copper cadmium gallium telluride CuCd₂GaTe₄ (space group I4̄2m), at 300 kelvin; r²SCAN+rVV10; lattice contribution to the thermal conductivity along a within one grain of size 100 nm: 2.5 W/mK; lattice contribution to the thermal conductivity along b within one grain of size 100 nm: 2.5 W/mK; c-axis lattice thermal conductivity of a single 100 nm grain: 1.9 W/mK